Simulation summary

crystal, space group, system, theory, remark, result
ordered Ba₀.₅Ca₀.₅N₆, No. 6, -, SCAN+rVV10, doubtful, hole mass (harmonic mean over directions) 4.091 m_e
MgB₂Se₃S, No. 8, -, r²SCAN, -, hole mass (harmonic mean over directions) 0.545 m_e; highest zone-centre vibration of the computed cell 737.3 cm⁻¹; energy of mixing from MgB2S4 and MgB2Se4 in the I4/m structure 3.463 meV/atom
AcInOSe2, P4/nmm, -, GGA-PBEsol, -, hole mass (harmonic mean over directions) 0.401 m_e
Sr3Al2O6, I4/mmm, +1.2% biaxial strain in the (100) plane, MS0, -, hole mass (harmonic mean over directions) 1.098 m_e
Pb₂HgSeTe₂, No. 1, -, r²SCAN, doubtful, hole mass (harmonic mean over directions) 0.351 m_e
Pb₂AlTaO₆, No. 225, -, r²SCAN, -, hole mass (harmonic mean over directions) 0.464 m_e; median energy of the optical transitions 6.757 eV
ZrTiGe2O8, I-4, -, optB86b-vdW, doubtful, hole mass (harmonic mean over directions) 1.620 m_e
ordered Zn₀.₂₅Cd₀.₇₅Se₀.₂₅Te₀.₇₅, No. 25, -, GGA-PBEsol, -, hole mass (harmonic mean over directions) 0.142 m_e; shear modulus (Hill average) 16.01 GPa; Young's modulus (Hill average) 43.02 GPa; Poisson's ratio (Hill average) 0.343; longitudinal speed of sound in a polycrystal 3.401 km/s